Ti3W3SiGe2 in P-62m, No. 189 by PET-OMat-S (machine-learned potential) -> volume of the conventional unit cell (9 atoms) 140.3 Å³
BaGdNi4Si4 in P4/mmm by r²SCAN -> cell volume (Z = 1) 170.7 Å³